Simulation summary

titanium molybdenum nitride (TiMoN₂) in P4/mmm, #123 by optB86b-vdW -> conventional cell volume (4 atoms) 39.06 Å³
ordered Mg₃Al₀.₅Ga₀.₅ in P4/mmm, #123 by PET-OMat-S (machine-learned potential) -> conventional cell volume 166.1 Å³, number of atoms in the cell 8
lithium strontium aluminum oxide (Li₃SrAlO₄) in P1, #1 by r2SCAN+rVV10 -> conventional cell volume (18 atoms) 193.5 Å³, volume per atom 10.75 Å³
PdCdP4 in Pc by PET-MAD-S 1.6 (machine-learned potential) -> conventional cell volume 219.5 Å³, number of atoms in the cell 12, volume per atom 18.29 Å³
HgThTeO6 in P212121 by GGA-PBEsol -> conventional cell volume 527.0 Å³, number of formula units Z 4
Ti3Au2N2 in R-3m by r²SCAN -> conventional cell volume (hexagonal axes) 270.1 Å³, number of formula units Z 3
ordered In₀.₆Al₀.₄As₀.₄Sb₀.₆ in Imm2, #44 by GGA-PBE -> conventional cell volume (20 atoms) 621.6 Å³
ordered Cd₀.₇₅Mg₀.₂₅S₀.₇₅Te₀.₂₅ in R3m, #160 by HSE -> conventional cell volume (hexagonal axes, 24 atoms) 649.3 Å³
Ge₃Si in R3̄m, #166 by GFN1-xTB (tight binding) -> conventional cell volume (hexagonal axes) 569.8 Å³, number of formula units Z 6
yttrium aluminum gallium oxide (Y₃Al₂GaO₉) in P3̄m1, #164 by GGA-PBE -> conventional cell volume (15 atoms) 158.7 Å³
Mn-Fe-Pt-Ni compound MnFe₃PtNi₃ in P4̄m2, #115 by GGA-PBEsol -> conventional cell volume 91.24 Å³, number of atoms in the cell 8, volume per atom 11.40 Å³
lanthanum titanium gold oxide (La₂TiAu₄O₂) in Cmcm, #63 by r²SCAN -> conventional cell volume 723.2 Å³, number of formula units Z 4
Sb₃GaS₄Te₂ in Cm, #8 by rev-vdW-DF2 -> conventional cell volume (Z = 2) 519.5 Å³, volume per atom 25.98 Å³
lanthanum bismuth tungsten oxide (LaBiW₂O₉) in C2/c, #15 by r²SCAN -> conventional cell volume (104 atoms) 1782 Å³
K-Bi compound K₄Bi₃ in Cmcm, #63 by GGA-PBE -> conventional cell volume (28 atoms) 1245 Å³
Ca-Ag-Al compound Ca₂Ag₃Al in P6₃/mmc, #194 by r²SCAN -> conventional cell volume (Z = 2) 257.9 Å³
niobium indium tin carbide (Nb₄InSnC₂) in P6̄m2, #187 by r2SCAN+SOC -> conventional cell volume (8 atoms) 126.8 Å³
indium gallium aluminum antimonide (In₄GaAlSb₆) in Cm, #8 by GGA-PBEsol -> conventional cell volume (Z = 2) 784.4 Å³
sodium indium oxide (NaInO₂) in R3̄m, #166 by HSE -> conventional cell volume (hexagonal axes) 149.4 Å³, number of formula units Z 3, volume per atom 12.45 Å³
MoIr in P-3m1 by GGA-PBEsol -> conventional cell volume (Z = 2) 59.02 Å³, volume per atom 14.76 Å³
Nb-Ta-Mo compound Nb₂TaMo in Fm3̄m, #225 by rSCAN -> conventional cell volume (16 atoms) 275.8 Å³
Au-Pt compound Au₃Pt in I4/mmm, #139 by r²SCAN -> conventional cell volume 135.3 Å³, number of formula units Z 2
ordered PbZnS₀.₅Se₁.₅ in R3m, #160 by r2SCAN+rVV10 -> conventional cell volume (hexagonal axes, 24 atoms) 669.0 Å³
CaPd₅SiAs₂ in Cmcm, #63 by r2SCAN+rVV10 -> conventional cell volume 630.0 Å³, number of atoms in the cell 36
lanthanum copper telluride (La₃Cu₂Te₇) in Ama2, #40 by r2SCAN+rVV10 -> conventional cell volume 1482 Å³, number of atoms in the cell 48
ordered ZnSn₀.₅Ge₀.₅P₂ in I4̄, #82 by r2SCAN+rVV10 -> conventional cell volume 336.3 Å³, number of atoms in the cell 16
Sn₄GeC₃ in P4̄3m, #215 by GGA-PBE -> conventional cell volume 154.6 Å³, number of atoms in the cell 8
yttrium telluride (YTe₂) in P4/nmm, #129 by r2SCAN+rVV10 -> conventional cell volume 173.5 Å³, number of atoms in the cell 6, volume per atom 28.92 Å³
HgZnS2 in Cm by r²SCAN -> conventional cell volume 541.8 Å³, number of formula units Z 6, volume per atom 22.57 Å³
hafnium magnesium boride (HfMgB₄) in Immm, #71 by PET-MAD-S 1.6 (machine-learned potential) -> conventional cell volume (12 atoms) 116.9 Å³
strontium scandium silver selenide (SrScAgSe₃) in Cmcm, #63 by GGA-PBEsol -> conventional cell volume (Z = 4) 554.2 Å³
rubidium copper chloride (Rb₂CuCl₄) in Cmce, #64 by BLYP -> conventional cell volume (28 atoms) 915.6 Å³